compound & symmetry & functional & energy above hull [meV/atom] & states at Fermi level [per eV per atom] & unenhanced Sommerfeld coefficient [mJ/(mol K²)] & density [g/cm³] & net moment without the 4f moments of Nd [μB per formula unit] \\
\hline
Ce2NdY3N6 & C2/m & DFT (r2SCAN) & 16 & 0.34 & 9.5 & 6.87 & 0.00 \\